DFT results

Fe7Cr6 (R-3m, No. 166), -1% (0001) biaxial strain
functional: GGA-PBEsol
a-axis lattice constant: 4.450 Å
unit cell dimension c: 24.11 Å
crystal density: 8.470 g/cc
average nearest-neighbour interatomic distance: 2.289 Å
minimum first-shell distance around Fe: 2.190 Å
longest Fe bond length in the first coordination shell: 2.666 Å